Calculated properties

When BaCa2As2 (P-3m1) is calculated with r²SCAN with spin–orbit coupling, the VB split-off energy is 0.22 eV, the spin splitting ΔEVB is 0.00 meV, the VB spin-splitting coefficient α is 0.00 eV Å, the energy separation of the spin-split conduction bands is 0.00 meV and the spin-splitting strength α in the conduction band is 0.00 eV Å. When ZrSc₃Li₃Se₈ (R3̄m) is calculated with r²SCAN with spin–orbit coupling, the VB split-off energy is 0.44 eV, the spin splitting ΔEVB is 0.00 meV, the VB spin-splitting coefficient α is 0.00 eV Å, the energy separation of the spin-split conduction bands is 0.00 meV and the spin-splitting strength α in the conduction band is 0.00 eV Å. When C₁₈H₂₄FeN₁₄O₆ (R3̄) is calculated with r²SCAN with spin–orbit coupling, the VB split-off energy is 0.079 eV, the spin splitting ΔEVB is 0.00 meV, the VB spin-splitting coefficient α is 0.00 eV Å, the energy separation of the spin-split conduction bands is 0.00 meV and the spin-splitting strength α in the conduction band is 0.00 eV Å. When KCaF3 (Pm-3m) is calculated with r²SCAN with spin–orbit coupling, the VB split-off energy is 0.031 eV, the spin splitting ΔEVB is 0.00 meV, the VB spin-splitting coefficient α is 0.00 eV Å, the energy separation of the spin-split conduction bands is 0.00 meV and the spin-splitting strength α in the conduction band is 0.00 eV Å. When chalcopyrite InLiSe₂ is calculated with r²SCAN with spin–orbit coupling, the VB split-off energy is 0.38 eV, the spin splitting ΔEVB is 0.00 meV, the VB spin-splitting coefficient α is 0.08 eV Å and the energy separation of the spin-split conduction bands is 0.00 meV. We ran r²SCAN with spin–orbit coupling on Li₃N₁₂H₃₆AsSe₄ (I4̄3m) and found that its VB split-off energy is 0.19 eV, its spin splitting ΔEVB is 0.00 meV and its energy separation of the spin-split conduction bands is 0.00 meV. When BeLiSb (P6₃mc) is calculated with r²SCAN with spin–orbit coupling, the VB split-off energy is 0.72 eV, the spin splitting ΔEVB is 17 meV, the VB spin-splitting coefficient α is 0.40 eV Å, the energy separation of the spin-split conduction bands is 0.00 meV and the spin-splitting strength α in the conduction band is 0.12 eV Å. When Sc₂ZnS₄ (Pnma) is calculated with r²SCAN with spin–orbit coupling, the VB split-off energy is 0.088 eV, the spin splitting ΔEVB is 0.00 meV, the VB spin-splitting coefficient α is 0.00 eV Å, the energy separation of the spin-split conduction bands is 0.00 meV and the spin-splitting strength α in the conduction band is 0.00 eV Å. When PdNaRbF₆ (P312) is calculated with r²SCAN with spin–orbit coupling, the VB split-off energy is 0.21 eV, the spin splitting ΔEVB is 6 meV and the energy separation of the spin-split conduction bands is 6 meV. When Zn₂MgS₃ (Cmc2₁) is calculated with r²SCAN with spin–orbit coupling, the VB split-off energy is 0.062 eV, the spin splitting ΔEVB is 0.00 meV and the energy separation of the spin-split conduction bands is 0.00 meV. When Rb₃HSe (Pm3̄m) is calculated with r²SCAN with spin–orbit coupling, the VB split-off energy is 0.31 eV, the spin splitting ΔEVB is 0.00 meV, the VB spin-splitting coefficient α is 0.00 eV Å, the energy separation of the spin-split conduction bands is 0.00 meV and the spin-splitting strength α in the conduction band is 0.00 eV Å.